Computed values

With r²SCAN, we obtain for Ba3YPtRuO9 (C2/m) a bulk over shear modulus of 2.93, a longitudinal sound speed of 4.96 km/s, a transverse sound speed of 2.40 km/s, a mean sound speed of 2.70 km/s, a Debye temperature of 328 K and a minimum lattice thermal conductivity of 0.90 W/(m K).